[PBEsol] ordered Hg₀.₅Cd₀.₅S₀.₇₅Se₀.₂₅ (space group P3m1): volume of the conventional unit cell = 208.1 Å³, number of atoms in the cell = 8
[rVV10] Pt₃ZrS₅Te₃ (space group P3m1): conventional cell volume (12 atoms) = 272.9 Å³
[r2SCAN] Cu₇CoW₈O₃₂ (space group P1): unit cell volume (Z = 1) = 529.9 Å³, volume per atom = 11.04 Å³
[PET-MAD-S 1.6 (machine-learned potential)] barium metal-I: unit cell volume (2 atoms) = 125.9 Å³
[PBE] bismuth sodium titanate (space group I-42m): unit cell volume = 234.7 Å³, number of atoms in the cell = 20
[PET-OMATPES (a learned potential that was trained on r²SCAN), at its own relaxed structure and not DFT's] gallium(III) phosphide: cell volume (8 atoms) = 161.9 Å³
[PBEsol] CuAg3 (space group P-6m2): cell volume (4 atoms) = 61.99 Å³
[r²SCAN+rVV10] MgHgZn₂Te₄ (space group I-42m): volume of the conventional unit cell = 495.2 Å³, number of formula units Z = 2
[r²SCAN+rVV10] KPaSb₂ (space group R-3m): unit cell volume (hexagonal axes) = 425.5 Å³, number of formula units Z = 3
[PBEsol+SOC] α′-Ag3In (space group Pm-3m): volume of the unit cell (Z = 1) = 70.82 Å³
[SevenNet-l3i5 (machine-learned potential)] In₄GeO₄ (space group Cmc2₁): unit cell volume (36 atoms) = 832.7 Å³
[r²SCAN+rVV10] Rb₃Mo₇S₁₄F₃ (space group C2/m): volume of the unit cell = 2231 Å³, number of atoms in the cell = 108
[HSE06] YBiMgGeO₆ (space group P2₁): cell volume (20 atoms) = 225.6 Å³
[r²SCAN+rVV10] KInTe2 (space group I4/mcm): unit cell volume (16 atoms) = 544.8 Å³, volume per atom = 34.05 Å³
[SevenNet-0 (machine-learned potential)] Nb₃Cu₂ (space group I4/mmm) (remark: doubtful: it relaxed to a cell whose proportions differ from the given one's by over 8%): unit-cell volume = 160.4 Å³, number of formula units Z = 2
[HISS] ordered Ga₀.₂₅In₀.₇₅P₀.₂₅As₀.₇₅ (space group Pmm2): unit cell volume (8 atoms) = 205.8 Å³